r2SCAN+rVV10 gives tetragonal AgCuInGaTe4 (space group No. 82) a me* in the ab plane of 0.078 m₀ and an electron effective mass along c of 0.077 m₀. r2SCAN+rVV10 predicts that monoclinic KAgBiCl6 (space group No. 5) has an electron m* (∥ b) of 9.5 m₀, an electron effective mass at 8° from [101] of 12 m₀ and an electron effective mass at 13° from [10−1] of 24 m₀. DFT-r2SCAN predicts that orthorhombic TlPd2F5 (space group No. 74) has an electron m* (∥ b) of 1.1 m₀, an electron effective mass along c of 1.6 m₀ and a me*[100] of 4.0 m₀. r2SCAN+rVV10 predicts that trigonal HgAlTeI (space group No. 156) has a me* in the ab plane of 0.27 m₀ and an electron effective mass along c of 0.53 m₀. r2SCAN+rVV10 predicts that orthorhombic KPSe2S (space group No. 71) has a me*[100] of 0.46 m₀, an electron effective mass along c of 0.59 m₀ and an electron m* (∥ b) of 3.1 m₀. r2SCAN+U+rVV10 predicts that K4VCl6 (space group P4/mnc) has a me* in the ab plane of 21 m₀. DFT-r2SCAN gives NaRh(CO3)2 (space group R-3) a me* in the ab plane of 5.0 m₀ and an electron effective mass along c of 22 m₀. r2SCAN+U predicts that FeTiRuO6 (space group P-31c) has a me* in the ab plane of 2.6 m₀ and an electron effective mass along c of 2.1 m₀. DFT-r2SCAN predicts that hexagonal BeO (space group No. 176) has a me* in the ab plane of 0.67 m₀ and an electron effective mass along c of 0.66 m₀. DFT-r2SCAN gives orthorhombic BiGa(SeO3)3 (space group No. 19) an electron m* (∥ b) of 2.1 m₀, an electron effective mass along c of 3.0 m₀ and a me*[100] of 8.6 m₀. DFT-r2SCAN predicts that Li2Tl2NpS4 (space group C2/m) has an electron effective mass at 17° from [101] of 2.7 m₀, an electron m* (∥ b) of 4.1 m₀ and an electron effective mass at 21° from [10−1] of 11 m₀. DFT-r2SCAN gives monoclinic Ga3BN4 (space group No. 8) an electron m* (∥ b) of 0.27 m₀, an electron effective mass at 15° from c* of 0.27 m₀ and an effective mass mn* for electrons 15° away from the a axis of 0.31 m₀. r2SCAN+U predicts that FeInGaO4 (space group Imma) has a me*[100] of 0.27 m₀, an electron effective mass along c of 0.29 m₀ and an electron m* (∥ b) of 0.30 m₀. r2SCAN+rVV10 predicts that triclinic C13H13CuKN2O3S (space group No. 2) has a conduction-band effective mass 10° off the ac-plane normal of 26 m₀. DFT-r2SCAN predicts that triclinic BaY2Si2O7F2 (space group No. 2) has a conduction-band effective mass 24° off the ac-plane normal of 0.67 m₀, an effective mass mn* for electrons 25° away from the a axis of 1.2 m₀ and an electron effective mass at 7° from c* of 3.0 m₀. DFT-r2SCAN gives rhombohedral K2RuW3O12 (space group No. 166) a me* in the ab plane of 2.7 m₀ and an electron effective mass along c of 1.1 m₀. DFT-r2SCAN predicts that Ca2RhSbO6 (space group P21/c) has an electron m* (∥ b) of 1.5 m₀, a CB effective mass me* at 5° from the a* direction of 1.9 m₀ and a me* (5° from [001]) of 2.2 m₀. DFT-r2SCAN gives triclinic Tm4(Te4O10)(SO4)4 (space group No. 2) an electron effective mass along c of 0.52 m₀, an effective mass mn* for electrons 3° away from the a axis of 4.0 m₀ and an electron effective mass m* parallel to the reciprocal axis b* of 16 m₀. DFT-r2SCAN gives tetragonal SrNiOS (space group No. 129) a me* in the ab plane of 4.6 m₀ and an electron effective mass along c of 0.70 m₀. DFT-r2SCAN predicts that tetragonal BaMgPF (space group No. 129) has a me* in the ab plane of 0.48 m₀ and an electron effective mass along c of 0.80 m₀. r2SCAN+rVV10 predicts that monoclinic TlAcGeS4 (space group No. 11) has a me* along [10−1] of 0.47 m₀, an electron m* (∥ b) of 0.47 m₀ and an electron effective mass at 13° from [101] of 1.0 m₀. DFT-r2SCAN gives CaTmCuSe3 (space group Cmcm) a me*[100] of 0.34 m₀, an electron effective mass along c of 1.1 m₀ and an electron m* (∥ b) of 1.3 m₀. DFT-r2SCAN predicts that monoclinic GaSbO4 (space group No. 14) has a me* along [101] of 0.23 m₀, a me* along [10−1] of 0.29 m₀ and an electron m* (∥ b) of 0.29 m₀. DFT-r2SCAN predicts that monoclinic Na3LiZnRuO6 (space group No. 5) has a me*[100] of 1.7 m₀, an electron m* (∥ b) of 11 m₀ and an electron effective mass perpendicular to the ab plane of 12 m₀. DFT-r2SCAN gives triclinic CaAsO3 (space group No. 1) an electron effective mass at 4° from [011] of 0.74 m₀, an electron effective mass at 14° from [101] of 5.3 m₀ and an electron effective mass at 7° from [110] of 11 m₀. r2SCAN+rVV10 predicts that CsH2Br3 (space group C2/c) has an effective mass mn* for electrons 3° away from the a axis of 0.31 m₀, an electron m* (∥ b) of 0.38 m₀ and an electron effective mass at 3° from c* of 0.51 m₀. r2SCAN+rVV10 gives MgHSe (space group C2/m) an electron m* (∥ b) of 0.25 m₀, a me*[100] of 0.25 m₀ and an electron effective mass perpendicular to the ab plane of 1.0 m₀. DFT-r2SCAN gives tetragonal PbPdF4 (space group No. 140) a me* in the ab plane of 1.8 m₀ and an electron effective mass along c of 0.92 m₀. r2SCAN+U gives orthorhombic BaV2O5 (space group No. 59) a me*[100] of 1.1 m₀ and an electron effective mass along c of 14 m₀. r2SCAN+rVV10 predicts that orthorhombic K2SrBr4 (space group No. 55) has an electron effective mass along c of 0.37 m₀, a me*[100] of 0.40 m₀ and an electron m* (∥ b) of 0.43 m₀. r2SCAN+rVV10 gives hexagonal Ba4OBr6 (space group No. 186) a me* in the ab plane of 0.62 m₀ and an electron effective mass along c of 0.49 m₀. r2SCAN+rVV10 predicts that CsLiNd2S4 (space group Cmcm) has a me*[100] of 0.30 m₀, an electron m* (∥ b) of 0.85 m₀ and an electron effective mass along c of 1.6 m₀.